With r2SCAN, we obtain for Sc2AlGe2 in C2/m a perceptual lightness L* of 77, a CIE 1976 a* coordinate of 0.00, a CIELAB yellow-blue coordinate b* of 1 and a colour coordinate C* (CIELAB) of 1.
With r2SCAN, we obtain for Ga3 Hf5 S1 in P63/mcm, No. 193 a perceptual lightness L* of 76, a CIE 1976 a* coordinate of 0.00, a CIELAB yellow-blue coordinate b* of 4 and a colour coordinate C* (CIELAB) of 4.
With r2SCAN, we obtain for SrSc2Pd9 in R-3m a perceptual lightness L* of 80, a CIE 1976 a* coordinate of 2, a CIELAB yellow-blue coordinate b* of 3 and a colour coordinate C* (CIELAB) of 4.
Calculations on A15 Ta3Pt with r2SCAN yield a perceptual lightness L* of 83, a CIE 1976 a* coordinate of 0.00 and a colour coordinate C* (CIELAB) of 4.
Calculations on Zr3AuN in Cmcm with r2SCAN yield a perceptual lightness L* of 79, a CIE 1976 a* coordinate of -4, a CIELAB yellow-blue coordinate b* of 8 and a colour coordinate C* (CIELAB) of 9.
With r2SCAN, we obtain for Mg1 Sn1 Zr2 in I4/mmm, No. 139 a perceptual lightness L* of 75, a CIE 1976 a* coordinate of 0.00, a CIELAB yellow-blue coordinate b* of 2 and a colour coordinate C* (CIELAB) of 2.
With r2SCAN, we obtain for Ag1 Pd5 Pt4 in P4/mmm, No. 123 a perceptual lightness L* of 88, a CIE 1976 a* coordinate of 1, a CIELAB yellow-blue coordinate b* of 4 and a colour coordinate C* (CIELAB) of 5.
Calculations on Au1 La2 Sb1 in Cmcm, No. 63 with r2SCAN+rVV10 yield a perceptual lightness L* of 69, a CIE 1976 a* coordinate of 2, a CIELAB yellow-blue coordinate b* of 2 and a colour coordinate C* (CIELAB) of 2.
Calculations on Be5 Hf1 in P6/mmm, No. 191 with r2SCAN yield a perceptual lightness L* of 76, a CIE 1976 a* coordinate of 1, a CIELAB yellow-blue coordinate b* of 4 and a colour coordinate C* (CIELAB) of 4.
Calculations on Bi2 Pd1 Sn3 Sr3 in P-62m, No. 189 with r2SCAN+rVV10 yield a perceptual lightness L* of 74, a CIE 1976 a* coordinate of 0.00, a CIELAB yellow-blue coordinate b* of -7 and a colour coordinate C* (CIELAB) of 7.
With r2SCAN, we obtain for La3Pd9PtB2 in P-3m1 a perceptual lightness L* of 76, a CIE 1976 a* coordinate of 0.00, a CIELAB yellow-blue coordinate b* of 5 and a colour coordinate C* (CIELAB) of 5.
With r2SCAN, we obtain for LaRh3C in Pm-3m a perceptual lightness L* of 77, a CIE 1976 a* coordinate of -6, a CIELAB yellow-blue coordinate b* of 11 and a colour coordinate C* (CIELAB) of 12.
Calculations on La1 Pd3 S4 in Pm-3n, No. 223 with r2SCAN yield a perceptual lightness L* of 68, a CIE 1976 a* coordinate of 3, a CIELAB yellow-blue coordinate b* of 1 and a colour coordinate C* (CIELAB) of 3.
With r2SCAN+rVV10, we obtain for AuInTe in P3m1 a perceptual lightness L* of 81, a CIE 1976 a* coordinate of 1, a CIELAB yellow-blue coordinate b* of -6 and a colour coordinate C* (CIELAB) of 6.
Calculations on Au5AlBi in P4/mmm with r2SCAN yield a perceptual lightness L* of 89, a CIE 1976 a* coordinate of 2, a CIELAB yellow-blue coordinate b* of 8 and a colour coordinate C* (CIELAB) of 8.
With r2SCAN, we obtain for La1 Sn1 Y2 in P4/mmm, No. 123 a perceptual lightness L* of 78, a CIE 1976 a* coordinate of -2, a CIELAB yellow-blue coordinate b* of 9 and a colour coordinate C* (CIELAB) of 9.
Calculations on Ga5 Rh6 Zr1 in Cmmm, No. 65 with r2SCAN yield a perceptual lightness L* of 74, a CIE 1976 a* coordinate of 0.00, a CIELAB yellow-blue coordinate b* of -1 and a colour coordinate C* (CIELAB) of 1.
Calculations on Ba1 Si1 Zn1 in P-6m2, No. 187 with r2SCAN yield a perceptual lightness L* of 65, a CIE 1976 a* coordinate of 9, a CIELAB yellow-blue coordinate b* of -6 and a colour coordinate C* (CIELAB) of 11.
Calculations on Ag4 Au1 In1 in Cmmm, No. 65 with r2SCAN yield a perceptual lightness L* of 91, a CIE 1976 a* coordinate of 2, a CIELAB yellow-blue coordinate b* of 6 and a colour coordinate C* (CIELAB) of 7.
With r2SCAN+rVV10, we obtain for As1 Ba1 Rh1 in P213, No. 198 a perceptual lightness L* of 75, a CIE 1976 a* coordinate of 2, a CIELAB yellow-blue coordinate b* of 1 and a colour coordinate C* (CIELAB) of 2.
With r2SCAN, we obtain for Mg4 Pt5 Y1 in P4/mmm, No. 123 a perceptual lightness L* of 85, a CIE 1976 a* coordinate of 1, a CIELAB yellow-blue coordinate b* of 8 and a colour coordinate C* (CIELAB) of 8.
Calculations on Ag2 Si2 Y1 in I4/mmm, No. 139 with r2SCAN yield a perceptual lightness L* of 73, a CIE 1976 a* coordinate of 3, a CIELAB yellow-blue coordinate b* of 1 and a colour coordinate C* (CIELAB) of 3.
Calculations on Y5Rh6Zn in Immm with r2SCAN yield a perceptual lightness L* of 74, a CIE 1976 a* coordinate of 4, a CIELAB yellow-blue coordinate b* of 13 and a colour coordinate C* (CIELAB) of 13.
With r2SCAN, we obtain for Sr3Ag7Ga2 in R-3m a perceptual lightness L* of 89, a CIE 1976 a* coordinate of 0.00, a CIELAB yellow-blue coordinate b* of 4 and a colour coordinate C* (CIELAB) of 4.